Within r²SCAN, MnCo2Zn [Imm2] is found to have an E_hull of 41 meV atom⁻¹, an atomisation energy per atom of 3.63 eV per atom, a N(E_F) of 0.41 per eV per atom, an unenhanced Sommerfeld coefficient γ of 3.84 mJ/(mol K²) and a ρ of 8.08 g/cc. Within r2SCAN+U, BaMnP2O7 [P21/c] is found to have an isochoric heat capacity C_V at T = 50 K of 41 J/(mol K), an isochoric heat capacity C_V at T = 100 K of 89 J/(mol K), an isochoric heat capacity C_V at T = 200 K of 148 J/(mol K), an isochoric heat capacity C_V at T = 298 K of 186 J/(mol K), an isochoric heat capacity C_V at T = 600 K of 239 J/(mol K) and an isochoric heat capacity C_V at T = 1000 K of 260 J/(mol K). Ti5S8 [C2/m] was studied in r²SCAN, where its E_hull equals 2 meV atom⁻¹, its atomisation energy per atom equals 5.23 eV per atom, its N(E_F) equals 0.39 per eV per atom, its unenhanced Sommerfeld coefficient γ equals 12.1 mJ/(mol K²) and its ρ equals 3.49 g/cc. SmGaSb2 [C2221] was studied in r2SCAN+rVV10 (remark: 4f levels left out), where its E_hull equals 55 meV atom⁻¹, its N(E_F) equals 0.20 per eV per atom, its unenhanced Sommerfeld coefficient γ equals 1.92 mJ/(mol K²), its ρ equals 7.46 g/cc and its formation energy with SOC equals -0.768 eV per atom. Experiment gives SmGaSb2 (C2221) a density of 7.467 g/cm³ (orthorhombic, single crystal, calculated from lattice parameters, X-ray).